PET-MAD-S 1.6 (machine-learned potential) run on Al3LiY3Ge2 (space group P-62m) finished: lowest q = 0 optical phonon frequency ν_opt (minus sign if imaginary) = 114.4 cm⁻¹
r2SCAN with HSE06 band edges run on TiN/Ge (001) Schottky contact (remark: this method failed a lab check: a barrier's change between two nitrides or other such compounds on Si or Ge) finished: n-type SBH = 0.786 eV, p-type SBH = -0.133 eV; vs measured: TiN on Ge: Schottky barrier for electrons = 0.18 eV (n-type, sputtered, annealed at 350 C, 1 nm Ti-Ge-N interlayer), Schottky barrier for holes = 0.5 eV (p-type, sputtered, annealed at 350 C, 1 nm Ti-Ge-N interlayer)
r2SCAN run on AgZr3O (space group Cmcm) finished: ρ × λ (worst axis) = 39.3 ×10⁻¹⁶ Ω m²
r2SCAN+U run on MnZnMg14O16 (space group P4/mmm) finished: magnetization M = 0.00 μB/atom
r2SCAN run on BiAg5Se5 (space group C2/m) finished: plasma energy ħω_p = 3.16 eV, v_F,rms = 4.89 ×10⁵ m/s, λ × ρ_0 = 25.2 ×10⁻¹⁶ Ω m², smallest intraband plasma frequency = 2.50 eV, maximum Drude plasma frequency = 3.88 eV, resistivity–mean free path product along the best axis = 16.4 ×10⁻¹⁶ Ω m²
r2SCAN + spin-orbit coupling run on SrRh2Ge2 (space group I4/mmm), holes (remark: The undoped crystal's own electrons and holes change the coefficient by 10 μV/K or more up to 10²¹ per cm³ at 300 K, up to 10²¹ at 600 K and up to 10²¹ at 900 K, and the second set's often at heavier doping and lower temperature too. Those values, of which some even have their sign reversed, hang on the overlap, and on giving electrons and holes the same relaxation time) finished: Seebeck coefficient α for a doping density of 1e+18/cm³ at 900 K = -2 uV/K, Seebeck coefficient α for a doping density of 1e+19/cm³ at 900 K = -2 uV/K, Seebeck coefficient α for a doping density of 1e+20/cm³ at 900 K = -2 uV/K, Seebeck coefficient α for a doping density of 1e+21/cm³ at 900 K = -2 uV/K
r2SCAN+U run on NH4Cu(HSeO3)2Cl (space group Pnma) finished: magnitude of C_Q(Cu) = 72.0 MHz, highest pure quadrupole resonance frequency of copper = 36.0 MHz, zz component of the Se electric-field-gradient tensor in its principal axis system = -38.3 ×10²¹ V/m², quadrupole asymmetry parameter for selenium = 0.24, zz component of the Cl electric-field-gradient tensor in its principal axis system = -2.80 ×10²¹ V/m², quadrupole asymmetry parameter for chlorine = 0.75
r2SCAN run on ZrSc6Y (space group P-6m2) finished: number of electrons per f.u. not assigned to any atom = 0.28